Calculated properties

According to GGA-PBEsol, Fe6PbSi [No. 166] has a cell volume (hexagonal axes) of 291.4 Å³, a number of atoms in the cell of 24 and a volume per atom of 12.14 Å³.